Computed values

Compound, Space group, Theory, Result
BiTlO2, "C2/c, no. 15", DD-RSH-CAM with spin-orbit coupling, calculated bandgap energy 2.61 eV
NpFeY2O8, "Cmmm, no. 65", r²SCAN+U shifted to the HSE06 gap, calculated absorption onset energy minus bandgap 0.14 eV; optical absorption edge at 10 μm⁻¹ (direct transitions only) 3.62 eV; absorption coefficient at 589 nm from direct transitions 0.00 per μm; ideal PCE at 0.5 μm absorber thickness (direct transitions only) 6.2 %